Ga5Os2Si (space group Pnnm), (111) surface by RPBE (remark: on (111), nearest to Os) -> dissociative adsorption barrier of gas-phase H2 (RPBE) 0.04 eV